First-principles data

Q: What does MACE-MPA-0+D3(BJ) (machine-learned potential) give for γ-indium monoselenide in R3m?
A: The cell volume V (hexagonal axes) is 362.2 Å³ and the number of formula units Z is 6.

Task: estimate the RPBE result for hexagonal sodium bismuthide in P6$_3$/mmc.
Answer: volume of the conventional unit cell (8 atoms) 265.3 Å³

Q: What does vdW-DF2 give for thorium sesquisulfide (Th$_2$S$_3$) in Pnma?
A: The volume of the conventional unit cell is 511.0 Å³ and the number of atoms in the cell is 20.

Task: estimate the PET-OMAD-S (machine-learned potential) result for pyrochlore-type indium disilicate.
Answer: unit cell volume (88 atoms) 845.1 Å³

Task: estimate the r2SCAN+rVV10 result for aluminum diboride (AlB$_2$) in P6/mmm.
Answer: unit cell volume (Z = 1) 25.32 Å³

Q: What does r2SCAN meta-GGA give for Fe3Pt in R-3m?
A: The volume of the conventional unit cell (hexagonal axes, Z = 3) is 156.8 Å³ and the volume per atom is 13.07 Å³.

Q: What does r2SCAN+D4 give for SO2 in Aea2?
A: The conventional cell volume (Z = 4) is 209.3 Å³ and the volume per atom is 17.44 Å³.

Task: estimate the r2SCAN+D3(BJ)-ATM result for Hf$_3$ZrN$_3$ in R3m.
Answer: cell volume V (hexagonal axes, 21 atoms) 279.6 Å³ and volume per atom 13.31 Å³

Q: What does HSE06 hybrid DFT give for ZrTaTi6 in Amm2?
A: The cell volume V is 288.4 Å³ and the number of formula units Z is 2.

Task: estimate the r2SCAN+rVV10 result for InGaHf$_3$N$_3$SeBr in P-3.
Answer: conventional cell volume 1070 Å³ and number of atoms in the cell 60

Q: What does PET-OMAD-S+D3(BJ) (machine-learned potential) give for gallium arsenide (GaAs)?
A: The volume of the unit cell (Z = 4) is 176.0 Å³.

Q: What does r2SCAN meta-GGA give for Li$_2$FeO$_3$ in C2?
A: The cell volume V (Z = 4) is 201.1 Å³.

Q: What does PET-OMAD-S (machine-learned potential) give for Pd$_3$Ag in Cmmm?
A: The cell volume V is 119.9 Å³ and the number of formula units Z is 2.

Task: estimate the TPSS result for Mg$_6$Si$_2$NF in Fm-3m.
Answer: cell volume (40 atoms) 631.6 Å³ and volume per atom 15.79 Å³

Q: What does PET-OMAD-S (machine-learned potential) give for TaNbC$_2$ in R-3m?
A: The unit cell volume (hexagonal axes) is 131.9 Å³ and the number of formula units Z is 3.

Task: estimate the r2SCAN+rVV10 result for Sn$_3$GeO$_6$ in R3.
Answer: unit-cell volume (hexagonal axes) 479.6 Å³ and number of formula units Z 3

Q: What does r2SCAN+rVV10 give for Pd$_4$SbAs in Cmc2$_1$?
A: The conventional cell volume is 392.9 Å³, the number of formula units Z is 4 and the volume per atom is 16.37 Å³.

Q: What does HSE06 hybrid DFT give for spodumene (LiAlSi$_2$O$_6$)?
A: The volume of the unit cell is 390.4 Å³ and the number of atoms in the cell is 40.

Task: estimate the PET-OMat-S (machine-learned potential) result for BeAu$_2$SiTe$_4$ in I-4.
Answer: cell volume (16 atoms) 449.1 Å³

Task: estimate the PET-OMAD-S (machine-learned potential) result for Ga$_4$SbP$_3$ in P-43m.
Answer: conventional cell volume (8 atoms) 176.1 Å³

Q: What does DFT-LDA give for NaYS2 in R-3m?
A: The volume of the conventional unit cell (hexagonal axes) is 254.4 Å³, the number of atoms in the cell is 12 and the volume per atom is 21.20 Å³.

Q: What does r2SCAN meta-GGA give for Ti2MnRu in Fm-3m (remark: doubtful)?
A: The conventional cell volume is 224.3 Å³ and the number of atoms in the cell is 16.

Q: What does r2SCAN+rVV10 give for Y2CuCoO6 in R-3?
A: The conventional cell volume (hexagonal axes) is 311.4 Å³, the number of atoms in the cell is 30 and the volume per atom is 10.38 Å³.

Q: What does r2SCAN meta-GGA give for MgInGaHfO$_6$ in R3?
A: The volume of the conventional unit cell (hexagonal axes) is 337.8 Å³, the number of formula units Z is 3 and the volume per atom is 11.26 Å³.